| crystal | space group | method | net spin moment [Bohr magnetons per atom] |
|---|---|---|---|
| calcium selenate (CaSeO4) | No. 88 | HSE06+D3 | 0.00 |